| Crystal | Symmetry | Method | Result | experimental value |
|---|---|---|---|---|
| YCuHfS4 | Imma | DFT-r2SCAN | distance to the convex hull 10 meV per atom; cohesive energy 5.42 eV per atom; mass density 5.06 g/cm3; E_form (SOC) -1.679 eV per atom | - |
| orthorhombic ScInTe3 | Cmc2_1 | r2SCAN+rVV10 | distance to the convex hull 18 meV per atom; cohesive energy 3.79 eV per atom; mass density 5.46 g/cm3; E_form (SOC) -0.906 eV per atom | - |
| monoclinic Ti2O(PO4)2·H2O | P2_1 | DFT-r2SCAN | distance to the convex hull 0.0 meV per atom; cohesive energy 5.61 eV per atom; mass density 3.09 g/cm3 | density = 3.1 g/cm³ |
| orthorhombic RbCuInF6 | Imma | DFT-r2SCAN | distance to the convex hull 37 meV per atom; cohesive energy 3.91 eV per atom; mass density 4.12 g/cm3 | - |
| Hf(Se2O5)(SeO4) | Cc | DFT-r2SCAN | distance to the convex hull 28 meV per atom; cohesive energy 4.43 eV per atom; mass density 4.49 g/cm3; E_form (SOC) -1.387 eV per atom | - |
| trigonal WMoTe3Se | P3m1 | r2SCAN+rVV10 | distance to the convex hull 34 meV per atom; cohesive energy 4.40 eV per atom; mass density 8.44 g/cm3; E_form (SOC) -0.283 eV per atom | - |
| Cs2VS3 | Cmcm | r2SCAN+rVV10 | distance to the convex hull 27 meV per atom; cohesive energy 4.03 eV per atom; mass density 3.83 g/cm3 | - |
| monoclinic Tl5At2F3 | C2/m | r2SCAN+rVV10 | distance to the convex hull 32 meV per atom; mass density 8.81 g/cm3; E_form (SOC) -1.229 eV per atom | - |
| KTl3Cr2O8 | P-3m1 | DFT-r2SCAN | distance to the convex hull 3 meV per atom; cohesive energy 4.32 eV per atom; mass density 5.90 g/cm3; E_form (SOC) -1.652 eV per atom | - |
| alpha-La2WO6 | - | DFT-r2SCAN | distance to the convex hull 7 meV per atom; cohesive energy 6.92 eV per atom; mass density 6.82 g/cm3; E_form (SOC) -3.261 eV per atom | La2WO6 (phase not stated): formation enthalpy = -2807 kJ/mol |
| monoclinic TlPuV2O8 | C2/m | r2SCAN+U | distance to the convex hull 67 meV per atom; mass density 5.21 g/cm3 | - |
| trigonal Ba3Ti2VO8 | P-3m1 | r2SCAN+U | distance to the convex hull 26 meV per atom; mass density 5.24 g/cm3 | - |